Computed values

We ran r2SCAN on Ga7BN8 in Cm (at 300 K) and found that its κ_lat (a axis) is 47 W/(m·K), its lattice thermal conductivity along the b axis is 49 W/(m·K) and its lattice thermal conductivity along the c axis is 47 W/(m·K).
We ran r2SCAN on Pb2ZnF6 in P4_2/ncm and found that its Vzz(Pb) is -6.96 ×10²¹ V/m², its quadrupole asymmetry parameter for lead is 0.09, its Vzz(Zn) is 2.23 ×10²¹ V/m², its quadrupole asymmetry parameter for zinc is 0.56, its magnitude of e²qQ/h at the Zn site is 6.57 MHz and its maximum zinc nuclear quadrupole resonance (NQR) frequency is 1.87 MHz.